First-principles data

- Sc2NBr2 in P-3m1: r2SCAN+rVV10 magnetic moment per atom 0.0 μB/atom